First-principles data

Nb5Si4 (P41212, no. 92) by DFT (r2SCAN) → bulk elastic modulus 195 GPa